{"formula": "LaZn", "sg": "Pm-3m, #221", "case": "under biaxial strain of -1.5% in the (110) plane, other dimensions fixed", "xc": "GGA-PBEsol", "lowest optical phonon frequency at Γ (imaginary shown as negative) [cm^-1]": 124.5}
{"formula": "ThHg3", "sg": "Pm-3m", "xc": "r²SCAN", "magnetic moment [Bohr magnetons per atom]": 0.00}
{"formula": "zirconium silicate", "sg": "F-43m, #216", "xc": "GGA-PBEsol", "ε_s": 4.2, "experimental value": "ZrSiO4 (zircon, I41/amd): static permittivity 12.5"}
{"formula": "Ba2BiSbO6", "sg": "C2/m", "xc": "HSE", "calculated band gap [eV]": 2.81}